We ran GGA-PBEsol on B19 WIr and found that its N(E) within ~0.4 eV of E_F is 0.630 states/eV per atom.

We ran HSEsol on tetragonal ZrTa₂NbN₄ (P4mm) and found that its N(E) within ~0.4 eV of E_F is 0.303 states/eV per atom.

We ran r²SCAN on Ti3Ir2NiAl3 (P-62m) and found that its N(E) within ~0.4 eV of E_F is 0.377 states/eV per atom.

When a neutral Sc vacancy (5-fold site) in Sc8As3PTe3 (R-3m) (30-atom cell) is calculated with HSE12s (remark: doubtful: the average over energy may be far from the value at the Fermi level itself, and can even change the other way), the N(E) within ~0.4 eV of E_F is 0.441 states/eV per atom.

We ran r²SCAN on the point defect In_Ge in hexagonal Mn₃Ge (P6₃/mmc) (doped with 25% indium) and found that its N(E) within ~0.4 eV of E_F is 0.750 states/eV per atom, its spin polarisation near the Fermi level is -42.89 %, its net magnetic moment of the simulation cell (spin only) is 43.52 μB and its highest spin moment of any atom is 3.730 μB.

We ran MS-PBEl on hexagonal Ca₂PtAl₃ (P6₃/mmc) and found that its N(E) within ~0.4 eV of E_F is 0.337 states/eV per atom.

We ran MS0 on cubic V₇Ge (Pm3̄) and found that its N(E) within ~0.4 eV of E_F is 1.008 states/eV per atom.

We ran OFR2 on AlSnCu (Ima2) and found that its N(E) within ~0.4 eV of E_F is 0.315 states/eV per atom.

We ran GGA-PBEsol on tetragonal Ru₄NiAl₃ (P4/mmm) and found that its N(E) within ~0.4 eV of E_F is 0.803 states/eV per atom.

We ran HLE17 on orthorhombic Nb₂S₅ (Pmma) and found that its N(E) within ~0.4 eV of E_F is 0.558 states/eV per atom.

We ran optB86b-vdW on the point defect Zn_Mg in orthorhombic Mg₂Ag₅Cu (Pbam) (sublattice concentration 1/8) and found that its N(E) within ~0.4 eV of E_F is 0.288 states/eV per atom.

When rock-salt HfN (Fm3̄m) is calculated with MS-B86bl, the N(E) within ~0.4 eV of E_F is 0.302 states/eV per atom.

We ran r²SCAN on Mo5C3 (I4/mcm) (at 4 GPa) and found that its N(E) within ~0.4 eV of E_F is 0.541 states/eV per atom.

When orthorhombic Hf₂V₂FeRuNi₂ (Pmm2) (superlattice, 2/2 stacking) is calculated with GGA-PBEsol, the N(E) within ~0.4 eV of E_F is 1.044 states/eV per atom.

We ran WC on the neutral point defect V_Hf in trigonal Hf₂Zr₃MoN₆ (P31m) (36-atom supercell) and found that its N(E) within ~0.4 eV of E_F is 0.395 states/eV per atom.

We ran OFR2 on hexagonal TaTe (P6̄m2) and found that its N(E) within ~0.4 eV of E_F is 0.679 states/eV per atom.